Computed values

Crystal & Symmetry & Functional & Result \\
\hline
trigonal Ba$_{3}$FeMn$_{2}$O$_{9}$ & #156 & PBEsol & conventional cell volume (Z = 1) 176.9 Å³; volume per atom 11.79 Å³ \\
orthorhombic Cd$_{3}$S$_{3}$SeZn & #46 & Stillinger-Weber (force field) & conventional cell volume 776.1 Å³; number of atoms in the cell 32 \\
orthorhombic AsCu$_{3}$Se$_{4}$ & #42 & PET-MAD-S 1.6 (machine-learned potential) & conventional cell volume (Z = 4) 685.1 Å³ \\
trigonal As$_{2}$O$_{6}$Pb & #162 & LDA & conventional cell volume 114.6 Å³; number of atoms in the cell 9 \\
tetragonal Al$_{5}$GaGeTi$_{2}$ & #119 & r²SCAN & conventional cell volume 571.7 Å³; number of atoms in the cell 36 \\
tetragonal Au$_{2}$P$_{2}$Sr & #139 & PBEsol & conventional cell volume (Z = 2) 194.0 Å³ \\
hexagonal InPd$_{3}$Sn$_{2}$ & #191 & PBEsol & conventional cell volume 120.2 Å³; number of atoms in the cell 6 \\
monoclinic NiPd$_{2}$Pt$_{2}$ & #8 & PET-OMat-S (machine-learned potential) & conventional cell volume 146.0 Å³; number of atoms in the cell 10; volume per atom 14.60 Å³ \\
tetragonal Al$_{2}$Ca$_{5}$Sn & #140 & r²SCAN & conventional cell volume 999.4 Å³; number of formula units Z 4; volume per atom 31.23 Å³ \\
tetragonal GeNiPd & #129 & PBEsol & conventional cell volume 79.89 Å³; number of formula units Z 2; volume per atom 13.32 Å³ \\
chalcopyrite magnesium silicon nitride & #122 & LDA & conventional cell volume (16 atoms) 167.1 Å³ \\
gamma-B$_{4}$NiO$_{7}$ & - & r2SCAN+U & conventional cell volume (Z = 6) 548.6 Å³; volume per atom 7.620 Å³ \\
HfV2NiSi4 & Pm & r²SCAN & conventional cell volume (Z = 1) 109.5 Å³ \\
ZrAuHg4 & P6/mmm & r²SCAN & conventional cell volume 126.1 Å³; number of atoms in the cell 6 \\
tetragonal Ag$_{4}$Sc & #87 & SevenNet-0 (machine-learned potential) & conventional cell volume (10 atoms) 185.1 Å³ \\
orthorhombic Co$_{4}$HfSi$_{4}$Zr$_{2}$ & #44 & PBEsol & conventional cell volume (Z = 2) 300.5 Å³; volume per atom 13.66 Å³ \\
orthorhombic Mn$_{3}$GaN (manganese gallium nitride) & #63 & r²SCAN & conventional cell volume 245.8 Å³; number of atoms in the cell 20 \\
YAgTe2 & Fd-3m & r²SCAN & conventional cell volume 1880 Å³; number of atoms in the cell 64 \\
YPdAl & Pnma & r²SCAN & conventional cell volume (12 atoms) 237.8 Å³ \\
BaCaPd4Sn2 & P-6m2 & r²SCAN & conventional cell volume (8 atoms) 188.5 Å³ \\
tetragonal GeO$_{8}$SnTa$_{2}$ & #82 & PBE & conventional cell volume 278.0 Å³; number of formula units Z 2 \\
monoclinic GeS$_{4}$Sc$_{2}$ & #12 & r²SCAN & conventional cell volume (Z = 2) 302.9 Å³ \\
hexagonal ScZn$_{4}$Zr & #186 & r²SCAN & conventional cell volume (12 atoms) 197.6 Å³ \\
CdZn4S3Te2 & R3m & r²SCAN & conventional cell volume (hexagonal axes) 726.6 Å³; number of formula units Z 3 \\
orthorhombic Ca$_{2}$CuNi & #38 & PBEsol & conventional cell volume (Z = 2) 174.0 Å³ \\
trigonal Mo$_{2}$S$_{3}$Se & #156 & LDA & conventional cell volume 105.2 Å³; number of formula units Z 1 \\
RhNi3Al4 & P4/mmm & HSE06 & conventional cell volume (8 atoms) 97.12 Å³ \\
trigonal Hf$_{3}$S$_{2}$Se$_{6}$V & #156 & rev-vdW-DF2 & conventional cell volume 274.8 Å³; number of atoms in the cell 12 \\
RbWO3 & Pm-3m & r²SCAN & conventional cell volume (Z = 1) 62.45 Å³ \\
trigonal Co$_{4}$Cr$_{2}$O$_{9}$ & #165 & r²SCAN & conventional cell volume 264.3 Å³; number of formula units Z 2 \\
cubic AsIn$_{4}$P$_{3}$ & #215 & PET-MAD-S 1.6 (machine-learned potential) & conventional cell volume (8 atoms) 211.0 Å³ \\
cubic Cu$_{2}$TiZn & #216 & HSE06 & conventional cell volume (Z = 4) 214.1 Å³ \\